Crystal & Space group & Method & Resistivity–mean free path product in the basal plane [10⁻¹⁶ Ω m²] & ρ$_0$ × λ (∥ c) [10⁻¹⁶ Ω m²] \\
\hline
tetragonal TaPt & P4/mmm & LDA & 8.083 & 9.208 \\
tetragonal HfTiZnGa & I$\bar{4}$m2 & r2SCAN & 10.56 & 25.65 \\